First-principles data

* Au3Zn8 (space group C2/m, monoclinic): r2SCAN average bond length from Zn to its 12 closest atoms 2.757 angstrom